DFT results

At the hybrid DFT (HSE06) level, Cs2 Te3 (Cmc2<sub>1</sub>) shows a calculated min. direct gap of 1.27 eV, a calculated band gap with SOC of 1.10 eV and a calculated minimum direct band gap with spin-orbit coupling of 1.10 eV.

According to hybrid DFT (HSE06), La3AsTe3 (R3c) has a calculated min. direct gap of 1.29 eV.

At the hybrid DFT (HSE06) level, Ge1 Hf3 O8 (I-42m) shows a calculated min. direct gap of 6.57 eV and a calculated band gap with SOC of 6.37 eV.

According to hybrid DFT (HSE06), Fe4 Mg1 O7 (C2/c) has a calculated min. direct gap of 4.06 eV, a calculated density of 3.89 g/cc and an energy relative to competing phases of 55 meV per atom.

According to hybrid DFT (HSE06), zinc sulphide (Pa-3) has a calculated min. direct gap of 2.31 eV, a calculated density of 4.38 g/cc and an energy relative to competing phases of 157 meV per atom. In the lab, ZnS (sphalerite, F-43m) shows a band gap of 3.6 eV. In the lab, ZnS (wurtzite 2H, P63mc) shows a density of 4.09 g/cm³ (X-ray density).

According to DFT (r2SCAN), Ba3Lu2IrO9 (P-3m1) has a calculated min. direct gap of 0.80 eV and a calculated band gap with SOC of 0.59 eV.

At the r2SCAN+rVV10 level, As1 Ba2 Cl1 S3 (Pnma) shows a calculated min. direct gap of 2.90 eV.

At the hybrid DFT (HSE06) level, Br1 Ca6 H2 N3 (P-3m1) shows a calculated min. direct gap of 3.11 eV and a calculated band gap with SOC of 3.11 eV.